{"formula": "NaMgVO4", "sg": "Cmcm", "xc": "NEVPT2", "d–d excitation energy to the ³T_2(F) state of nickel(II) [eV]": 0.81, "Ni²⁺ ³A_2 → ³T_1(F) transition energy [eV]": 1.48, "Ni(II) ³T1(P) d–d band energy [eV]": 3.15}